We ran r²SCAN+rVV10 shifted to the HSE06 gap on monoclinic C6H12Br2N4NiO2 (space group P21/c) and found that its long-wavelength index of refraction is 1.66, its clamped-ion dielectric permittivity ε(∞) is 2.77, its 589 nm refractive index is 1.69, its long-wavelength refractive-index anisotropy is 0.059, its optical anisotropy Δn (589 nm) is 0.063 and its Abbe number is 45.